DFT results

Q: What does r²SCAN give for SbP (C2/m) (pressurized to 0.5 GPa)?
A: The volume is 27 Å³/atom.

Q: What does r2SCAN + spin-orbit coupling give for SrLa2Ta2N6 (I4/mmm) (remark: The undoped crystal's own electrons and holes change the coefficient by 10 μV/K or more up to 10¹⁹ per cm³ at 600 K and up to 10²⁰ at 900 K, and the second set's often at heavier doping and lower temperature too. Those values, of which some even have their sign reversed, hang on the gap, and on giving electrons and holes the same relaxation time. r2SCAN usually makes a gap too narrow. HSE06 gives these bands a gap of 0.84 eV)?
A: The undoped Seebeck coefficient (a, 300 K) is -330 μV/K, the undoped Seebeck coefficient (a, 600 K) is -165 μV/K, the undoped Seebeck coefficient (a, 900 K) is -118 μV/K, the undoped Seebeck coefficient (c, 300 K) is -790 μV/K, the undoped Seebeck coefficient (c, 600 K) is -587 μV/K and the undoped Seebeck coefficient (c, 900 K) is -468 μV/K.

Q: What does PBE+U give for kagome-staircase Ni₃V₂O₈?
A: The isotropic shear modulus is 60.7 GPa, the isotropic Young's modulus is 156 GPa, the isotropic Poisson's ratio is 0.287, the elastic constant C11 is 193 GPa, the elastic constant C12 is 77.8 GPa and the elastic constant C13 is 80.1 GPa.

Task: estimate the r2SCAN+U result for Cr₄Ti₅Si₃O₂₀ (P1).
Answer: largest atomic moment 2.40 μB and magnetisation 0.00 T

Q: What does HSE give for the hydrogen–fluorine complex (Hᵢ–F_O) in periclase (MgO)?
A: The binding energy (positive if they attract) (Fermi level at the valence band's top) is -0.38 eV, the binding energy (positive if they attract) (Fermi level at mid-gap) is -0.38 eV, the binding energy (positive if they attract) (Fermi level at the conduction band's bottom) is 1.90 eV and the binding energy (positive if they attract) (between neutral defects) is 4.27 eV.

Task: estimate the r²SCAN result for Sc5Ru4Au (P4/mmm).
Answer: shear modulus 59.5 GPa, Young's modulus 157 GPa, Poisson ratio 0.32, density 8.14 g/cm³, hydrostatic bulk modulus 143 GPa and universal anisotropy index 0.36

Q: What does r²SCAN give for Ta₂O₃F₃ (Pmmm)?
A: The calculated band gap is 0.0 eV.

Q: What does r²SCAN give for CaMg₂Rh (Pnma)?
A: The nearest neighbours (Mg–Rh) is 2.72 Å and the nearest neighbours (Ca–Rh) is 2.92 Å.